First-principles data

According to r²SCAN, SnGe2P4 (space group I-4) has a cell volume V (14 atoms) of 312.8 Å³ and a volume per atom of 22.34 Å³.
At the r²SCAN level, Eu2Y2Se5 (space group C2/m) shows a cell volume V of 4278 Å³ and a number of atoms in the cell of 144.